Task: estimate the r²SCAN+rVV10 result for CaZn<sub>2</sub>P<sub>2</sub> (P-3m1).
Answer: net moment 0.00 μB/formula unit

Q: What does r2SCAN meta-GGA give for FeSe (ferrous selenide) (P4/nmm)?
A: The total magnetic moment is 0.00 μB/formula unit.

Task: estimate the r²SCAN+rVV10 result for K<sub>3</sub>Na<sub>3</sub>Bi<sub>2</sub> (P-4m2).
Answer: magnetic moment 0.00 μB per formula unit

Task: estimate the r²SCAN+U result for Ni<sub>3</sub>Co<sub>2</sub>Sb(PO<sub>4</sub>)<sub>6</sub> (P1).
Answer: total magnetic moment 1.00 μB/formula unit

Q: What does r2SCAN meta-GGA give for CsReF<sub>5</sub> (C2/m)?
A: The total moment μ<sub>tot</sub> is 0.00 μB per formula unit.

Task: estimate the r2SCAN meta-GGA result for V<sub>5</sub>Ru<sub>2</sub>Pt<sub>3</sub> (C2/m).
Answer: total moment μ<sub>tot</sub> 0.00 μB per formula unit

Task: estimate the DFT (PBE) result for rock-salt yttrium mononitride (Fm-3m).
Answer: net magnetic moment 0.00 μB/formula unit

Task: estimate the r²SCAN+rVV10 result for RbTlZrSe3 (P21/m).
Answer: total spin moment per formula unit 0.00 μB

Task: estimate the r²SCAN+rVV10 result for rock-salt scandium monophosphide.
Answer: net moment per formula unit 0.00 μB

Q: What does r2SCAN meta-GGA give for L21 Co<sub>2</sub>VSn?
A: The total magnetic moment per formula unit is 3.0 Bohr magnetons.

Task: estimate the HSE06 hybrid DFT result for beta-gallium oxide hydroxide.
Answer: net moment 0.00 μB/formula unit

Q: What does r2SCAN meta-GGA give for InMo<sub>3</sub>F<sub>12</sub> (R-3m)?
A: The magnetic moment is 0.00 μB/formula unit.

Task: estimate the r2SCAN meta-GGA result for RhPdZn<sub>2</sub> (Fm-3m).
Answer: total magnetic moment per formula unit 0.00 Bohr magnetons

Task: estimate the r2SCAN meta-GGA result for In<sub>4</sub>Te<sub>3</sub> (tetraindium tritelluride) (Pnnm).
Answer: total spin moment 0.00 μB per formula unit

Q: What does OFR2 give for MnFe<sub>7</sub> (I4/mmm)?
A: The total magnetic moment per formula unit is 15.93 μB.

Task: estimate the r²SCAN+U+rVV10 result for MnTaOF<sub>5</sub>·4H<sub>2</sub>O (P2<sub>1</sub>) (remark: the magnetic order is undecided).
Answer: magnetic moment per formula unit 5.0 μB